Simulation summary

When LuPd3Au (space group Cm) is calculated with PET-OMat-S (machine-learned potential), the conventional cell volume is 173.4 Å³, the number of formula units Z is 2 and the volume per atom is 17.34 Å³.

We ran MACE-MPA-0 (machine-learned potential) on Pb3CdTe4 (space group I4/mmm) and found that its volume of the unit cell (Z = 4) is 1083 Å³.